| formula | space group | system | theory | remark | result |
|---|---|---|---|---|---|
| rhenium ditelluride (ReTe<sub>2</sub>) | P-1 | - | HSE06 + SOC | - | intrinsic thermopower at 600 K with a scattering rate proportional to the density of states 460 μV/K; intrinsic thermopower at 900 K with a scattering rate proportional to the density of states 360 μV/K |
| YCuF5 | C2/c | at 300 K | DFT-r2SCAN | - | median mean free path of heat carriers 4.4 nm; median speed of heat-carrying phonons 2.7 km s⁻¹; median lifetime of heat-carrying phonons 1.6 ps |
| ordered Mg<sub>0.25</sub>Cd<sub>0.5</sub>Zn<sub>0.25</sub>S | P-42m | - | DFT-PBEsol | - | atomic volume 23 Å³/atom |
| ordered Ba<sub>0.25</sub>Sr<sub>0.75</sub>Mg | Im-3m | - | DFT-r2SCAN | - | polycrystalline longitudinal elastic wave velocity v<sub>l</sub> 3.599 km s⁻¹; transverse elastic wave velocity in the polycrystal 2.077 km s⁻¹; Debye temperature from elastic wave velocities 204.0 K |
| MgScCu<sub>4</sub> intermetallic | F-43m | ε = +2% along [111], all other strain components zero | DFT-r2SCAN | without LO-TO splitting | highest optical phonon frequency at Γ 288 1/cm |
| Zn<sub>3</sub>(HPO<sub>4</sub>)(SeO<sub>3</sub>)<sub>2</sub>·H<sub>2</sub>O | P-1 | - | DFT-r2SCAN | - | effective electron mass at 10° to the [1−10] direction 1.7 m0; electron effective mass at 16° from the normal to the ab plane 4.0 m0; effective electron mass at 16° to the [110] direction 6.3 m0 |
| C<sub>20</sub>H<sub>10</sub>F<sub>2</sub>N<sub>2</sub>O<sub>2</sub> | P-1 | - | r2SCAN+rVV10 | - | G 4.9 GPa; modulus of elasticity 13.1 GPa; Poisson's ratio 0.35; mass density 1.58 g/cm3; bulk modulus (K) 12.5 GPa; elastic anisotropy (universal index) 5.6 |
| rubidium phosphide (RbP<sub>11</sub>) | P2<sub>1</sub>/m | - | r2SCAN+rVV10 | - | atomic volume 24 Å³/atom |